Simulation summary

When monoclinic NbZrCoSi$_{2}$ in #12 is calculated with r2SCAN, the unit cell volume (Z = 4) is 299.0 Å³ and the volume per atom is 14.95 Å³.
We ran r2SCAN+rVV10 on rhombohedral WTe$_{3}$O$_{12}$ in #148 and found that its unit cell volume (hexagonal axes, 48 atoms) is 555.4 Å³ and its volume per atom is 11.57 Å³.
We ran PBE0 on tetragonal Fr$_{2}$PI$_{4}$Br in #107 and found that its unit cell volume is 800.2 Å³, its number of atoms in the cell is 16 and its volume per atom is 50.01 Å³.
We ran r2SCAN on GdCd4O(BO3)3 in Cm and found that its unit-cell volume is 434.9 Å³ and its number of atoms in the cell is 36.
We ran r2SCAN+rVV10 on tetragonal Ni$_{6}$SiSe$_{4}$ in #139 and found that its volume of the conventional unit cell is 358.4 Å³ and its number of formula units Z is 2.
We ran PBEsol on rhombohedral Zr$_{2}$V$_{3}$N$_{5}$ in #166 and found that its volume of the conventional unit cell (hexagonal axes, 30 atoms) is 292.5 Å³.
When hexagonal Ta$_{2}$PtGa$_{3}$ in #194 is calculated with r2SCAN, the unit cell volume (Z = 2) is 184.1 Å³.
When trigonal Rb$_{2}$LiIrBr$_{6}$ in #164 is calculated with rev-vdW-DF2, the unit cell volume (Z = 1) is 297.5 Å³.
When Zn2Ni3As in R-3m is calculated with r2SCAN, the unit-cell volume (hexagonal axes, Z = 3) is 226.1 Å³.
We ran r2SCAN+rVV10 on orthorhombic ZrZnBi$_{2}$ in #59 and found that its volume of the unit cell (8 atoms) is 190.9 Å³ and its volume per atom is 23.86 Å³.
We ran PBEsol on Mg6BeB2 in P31m and found that its unit cell volume (18 atoms) is 306.4 Å³.
We ran rev-vdW-DF2 on trigonal BeIBr in #156 and found that its cell volume V is 81.93 Å³, its number of atoms in the cell is 3 and its volume per atom is 27.31 Å³.